Calculated properties

## hafnium oxide (Pbca)
PBEsol results
cell volume V: 271.3 Å³
number of atoms in the cell: 24
volume per atom: 11.31 Å³

## rock-salt InN (Fm-3m)
r2SCAN results
unit cell volume: 100.9 Å³
number of formula units Z: 4

## MnFe5Ni2 (Pmmm)
PBEsol results
unit cell volume (Z = 1): 89.23 Å³

## Sn₂PdCo (P3̄m1)
PBEsol results
unit cell volume: 72.03 Å³
number of atoms in the cell: 4

## AuTa₄C₂P (P6̄m2)
r2SCAN+SOC results
conventional cell volume (Z = 1): 112.7 Å³
volume per atom: 14.09 Å³

## potassium bromate (R3m)
r2SCAN results
volume of the conventional unit cell (hexagonal axes, Z = 3): 253.8 Å³
volume per atom: 16.92 Å³

## Ir₄Mg₇Ca₃ (C2/m)
r2SCAN results
volume of the unit cell: 578.2 Å³
number of formula units Z: 2
volume per atom: 20.65 Å³

## TlOBr (Pmmn)
r2SCAN+rVV10 results
volume of the conventional unit cell: 137.3 Å³
number of formula units Z: 2

## WSO₂ (P4/mmm)
PBEsol results
unit cell volume (Z = 1): 67.87 Å³
volume per atom: 16.97 Å³

## SnAl₂PbO₆ (I4̄2m)
MACE-MPA-0 (machine-learned potential) results
conventional cell volume: 218.7 Å³
number of formula units Z: 2

## Sb₂InSn (Cmmm)
r2SCAN results
unit cell volume (8 atoms): 228.6 Å³

## BiLaLi (P6₃/mmc)
r2SCAN+rVV10 results
unit cell volume (6 atoms): 161.5 Å³

## Ti₃Mg₂O₈ (P6₃mc)
rigid-ion Morse (force field) results
conventional cell volume: 291.3 Å³
number of atoms in the cell: 26
volume per atom: 11.20 Å³

## BaAu2O2 (I41/amd)
WC results
volume of the unit cell (Z = 4): 373.0 Å³
volume per atom: 18.65 Å³

## Bi₉Ba₁₁O₃₀ (P1̄)
r2SCAN results
unit-cell volume (50 atoms): 838.0 Å³
volume per atom: 16.76 Å³

## VO₂F·H₂O (P1)
r2SCAN+rVV10 results
volume of the conventional unit cell: 70.07 Å³
number of atoms in the cell: 7
volume per atom: 10.01 Å³

## AlZn₃ (Pm3̄m)
r2SCAN results
cell volume (Z = 1): 59.39 Å³

## BaCuIrAs2 (I-4m2)
r2SCAN results
conventional cell volume: 215.1 Å³
number of formula units Z: 2

## GdCo3NiB4 (Pmn21)
r2SCAN results
unit cell volume (Z = 2): 176.0 Å³
volume per atom: 9.780 Å³

## In2GaSb3 (Cm)
MACE-MPA-0 (machine-learned potential) results
unit cell volume: 813.6 Å³
number of formula units Z: 4
volume per atom: 33.90 Å³

## 3R-niobium disulfide
r2SCAN+D4 results
cell volume (hexagonal axes): 179.5 Å³
number of atoms in the cell: 9

## ordered AlP₀.₅As₀.₅ (F4̄3m)
PBEsol results
cell volume V (64 atoms): 1386 Å³

## CoPt2Ni (P4/mmm)
r2SCAN results
cell volume (Z = 1): 53.24 Å³
volume per atom: 13.31 Å³

## SnGeSi₄N₈ (Pm)
PBEsol results
unit cell volume: 163.7 Å³
number of atoms in the cell: 14
volume per atom: 11.69 Å³